First-principles data

RbRhUSe3 in Cmcm by r2SCAN+rVV10 → N_4d(E_F) of Rh in states/(eV·Rh atom) 0.66, N_6d(E_F) of U in states/(eV·U atom) 0.078, N_5f(E_F) of U in states/(eV·U atom) 1.04, N_4p(E_F) of Se in states/(eV·Se atom) 0.095
tetragonal TbCoC in P4₂/mmc, no. 131 by r2SCAN meta-GGA → N_5d(E_F) of Tb in states/(eV·Tb atom) 0.077, N_3d(E_F) of Co in states/(eV·Co atom) 0.49, N_2p(E_F) of C in states/(eV·C atom) 0.083
tetragonal YCu₈Ga₄ in I4/mmm, no. 139 by r2SCAN meta-GGA → N_4d(E_F) of Y in states/(eV·Y atom) 0.88, N_3d(E_F) of Cu in states/(eV·Cu atom) 0.096, N_4s(E_F) of Ga in states/(eV·Ga atom) 0.054, N_4p(E_F) of Ga in states/(eV·Ga atom) 0.28
rhombohedral YMgPt₄Al₂ in R3̄m, no. 166 by r2SCAN meta-GGA → N_4d(E_F) of Y in states/(eV·Y atom) 0.81, N_5d(E_F) of Pt in states/(eV·Pt atom) 0.20, N_3p(E_F) of Al in states/(eV·Al atom) 0.41